[r²SCAN+rVV10] Sn4BiSbTe2 (space group P2/m, monoclinic): energy above hull (E_hull) = 63 meV per atom, cohesive energy Ec = 3.11 eV/atom, density of states at the Fermi energy = 0.58 per eV per atom, γ_band = 11.04 mJ/(mol K²), density ρ = 7.26 g cm⁻³, ΔHf (incl. SOC) = -0.077 eV/atom
[DFT (r2SCAN)] LaPt2Al5 (space group Immm, orthorhombic): energy above hull (E_hull) = 12 meV per atom, cohesive energy Ec = 5.13 eV/atom, density of states at the Fermi energy = 0.26 per eV per atom, γ_band = 4.96 mJ/(mol K²), density ρ = 7.38 g cm⁻³, ΔHf (incl. SOC) = -0.966 eV/atom
[PET-OMAD-S (machine-learned potential)] NbAl (space group P63/mmc): entropy (298.15 K) = 57.96 J/(mol K)
[DFT (r2SCAN)] Ba2Ni3As4 (space group Fmmm, orthorhombic): energy above hull (E_hull) = 77 meV per atom, cohesive energy Ec = 3.99 eV/atom, density of states at the Fermi energy = 0.50 per eV per atom, γ_band = 10.71 mJ/(mol K²), density ρ = 6.07 g cm⁻³
[r²SCAN, quasi-harmonic to first order, at constant pressure, with the electrons' part, if any] HfZrFe4 (space group F-43m): heat capacity at constant pressure at 300 K (r2SCAN) = 142.2 J/(mol K)
[DFT (r2SCAN)] GdAgGe (space group P-62m, hexagonal): energy above hull (E_hull) = 0.0 meV per atom, cohesive energy Ec = 4.26 eV/atom, density of states at the Fermi energy = 0.08 per eV per atom, γ_band = 0.57 mJ/(mol K²), density ρ = 8.86 g cm⁻³
[DFT (r2SCAN)] KH2PO4 (space group Fdd2): heat capacity Cv at 50 K = 26.4 J/(mol K), heat capacity Cv at 100 K = 54.4 J/(mol K), heat capacity Cv at 200 K = 87.2 J/(mol K), heat capacity Cv at 298 K = 108.8 J/(mol K), heat capacity Cv at 600 K = 151.2 J/(mol K), heat capacity Cv at 1000 K = 174.4 J/(mol K); vs experimental value: KH2PO4 (I-42d): heat capacity = 28.3 cal/(mol K) (290 to 321 K)
[r²SCAN+rVV10] BaAl3Br12 (space group R3c, rhombohedral): energy above hull (E_hull) = 83 meV per atom, cohesive energy Ec = 3.30 eV/atom, density of states at the Fermi energy = 0.78 per eV per atom, γ_band = 29.4 mJ/(mol K²), density ρ = 3.05 g cm⁻³
[PBEsol+DMFT] MgPt2Ni (space group Cmmm, orthorhombic): Sommerfeld parameter γ = 16.364 mJ/(mol K²)
[PBEsol+DMFT] Ba2PtNiS6 (space group Fm-3m, cubic), at 3 GPa: Sommerfeld parameter γ = 26.70 mJ/(mol K²)
[DFT (r2SCAN)] Ca3Ni7Cu2 (space group R-3m, rhombohedral): energy above hull (E_hull) = 0.0 meV per atom, cohesive energy Ec = 4.00 eV/atom, density of states at the Fermi energy = 0.70 per eV per atom, γ_band = 19.8 mJ/(mol K²), density ρ = 6.34 g cm⁻³
[PBEsol+DMFT] CaVPt2Sn (space group I-4m2, tetragonal): Sommerfeld parameter γ = 15.010 mJ/(mol K²)